Task: estimate the r2SCAN with HSE06 band edges result for interstitial H in LiNbO2 (P63/mmc).
Answer: number of unpaired electrons in the +1 charge state 0.00, number of unpaired electrons in the 0 charge state 1 and number of unpaired electrons in the -1 charge state 0.00

Task: estimate the HISS result for Cu2HgPbS2Te2 (Fmm2).
Answer: calculated band-gap energy 0.00 eV

Task: estimate the HSE06 hybrid DFT result for holes in matlockite-type samarium oxide chloride.
Answer: thermopower at room temperature for a doping level of 1e+18 cm⁻³ 702 uV/K, thermopower at room temperature for a doping level of 1e+19 cm⁻³ 504 uV/K, thermopower at room temperature for a doping level of 1e+20 cm⁻³ 311 uV/K and thermopower at room temperature for a doping level of 1e+21 cm⁻³ 146 uV/K

Task: estimate the r2SCAN meta-GGA result for CuMg2AlSe4 (I-42m) (remark: signs depend on the cell's orientation).
Answer: piezoelectric coefficient d14 -7.2 pC/N and piezoelectric coefficient d36 -3.4 pC/N

Task: estimate the DFT (PBEsol) result for Ni3Pd (Imm2).
Answer: D(E) averaged from about 0.2 eV below to about 0.2 eV above E_F 1.953 states/eV per atom, mean Fermi velocity ⟨v_F⟩ 1.914 10⁵ m/s, spin polarization ratio near the Fermi energy -82.70 % and largest atomic spin magnetic moment 0.688 μB

Q: What does r2SCAN+rVV10 give for Cs6K3GaSb4 (P63/mmc)?
A: The band-gap shift per unit pressure is 32.3 meV/GPa, the calculated dE_g/d ln V is -0.51 eV, the calculated logarithmic volume derivative of the minimum direct bandgap is -0.51 eV and the K is 15.8 GPa.

Q: What does r2SCAN meta-GGA give for NiAuBi2 (P-3m1)?
A: The Re(ε) at 633 nm is -8.3 and the imaginary relative permittivity (2nk) at 633 nm is 25.

Q: What does r2SCAN meta-GGA give for Sc2NiAg (P4/mmm)?
A: The unscreened Drude plasma energy is 5.81 eV, the energy of the lowest-lying plasmon is 5.62 eV, the α_s (opaque sample) is 41 %, the daylight transmittance of a 10 nm film is 41 %, the width of the energy range where the principal components of Re ε differ in sign is 0.00 eV and the average interband contribution to Im(ε) in the 800–2500 nm range is 10.

Q: What does r2SCAN meta-GGA give for CaCu4Si3 (P4/mmm)?
A: The interband contribution to ε_2 at 0.5 eV is 52, the interband contribution to ε_2 at 0.75 eV is 41, the interband contribution to ε_2 at 1 eV is 24, the interband contribution to ε_2 at 1.25 eV is 15, the interband contribution to ε_2 at 1.5 eV is 12 and the interband contribution to ε_2 at 2 eV is 6.1.

Task: estimate the r2SCAN+rVV10 result for Ti3In (Cmcm) (remark: doubtful: the average over energy may be far from the value at the Fermi level itself, and can even change the other way).
Answer: D(E) averaged from about 0.2 eV below to about 0.2 eV above E_F 0.856 states/eV per atom

Q: What does r2SCAN meta-GGA give for Rb3BeF5 (I4/mcm)?
A: The mean atomic volume is 17.3 Å³/atom.

Q: What does r2SCAN meta-GGA give for BiNb3(PO4)6 (R3)?
A: The largest component of the Pockels tensor is 1.73 pm/V, the largest EO figure of merit n³r is 10.5 pm/V and the highest n³r normalized by the relative permittivity in the field direction is 0.91 pm/V.

Q: What does r2SCAN with HSE06 band edges give for substitutional nickel on the tungsten site (Ni_W) in high-temperature La2WO6 (site 4b at 0.17 0.73 0.99) (remark: further charges may be stable)?
A: The E(2+/+) - E_VBM is 1.20 eV, the E_CBM - E(2+/+) is 3.14 eV, the E(+/0) - E_VBM is 1.43 eV, the E_CBM - E(+/0) is 2.91 eV, the E(0/2-) - E_VBM is 1.61 eV and the E_CBM - E(0/2-) is 2.72 eV.

Q: What does r2SCAN meta-GGA give for Zn2SnSiN4 (I-4) (+2% biaxial strain in the (001) plane)?
A: The lowest zone-center optical phonon frequency (negative if imaginary) is 162.1 cm⁻¹, the ε_∞ (isotropic average) is 5.757 and the n_∞ (orientational average) is 2.399.

Q: What does r2SCAN and HSE06 give for Mg2MnN3 (Cmc21)?
A: The largest longitudinal component of the piezoelectric stress tensor in any direction is 2.67 C/m², the effective d_33 along the optimum direction is 210 pC/N, the max. piezo charge constant d (shear mode) is 231 pC/N, the magnitude of the hydrostatic piezoelectric coefficient d_h is 60.4 pC/N, the effective g_33 along the optimum direction is 256 mV m/N and the maximum k_t² is 33.8 %.

Q: What does r2SCAN meta-GGA give for InHf3N2 (P63/mmc) (wavelength: 633, thickness: 10)?
A: The smallest principal plasma frequency ħω_p is 3.01 eV, the principal plasma energy ratio ħω_p,mid/ħω_p,max is 1, the reflectivity R(λ = 633 nm) is 62 %, the plasmonic FOM (−Re ε/Im ε) at 633 nm is 0.10, the CIELAB lightness is 82 and the a* is -1.